{"formula": "NiPdV8", "sg": "Cmmm", "xc": "r2SCAN+rVV10", "remark": "doubtful: the cell and its end members may not have kept one structure", "energy of mixing from V4Pd and V4Ni in the I4/mmm structure [meV/atom]": 16.04}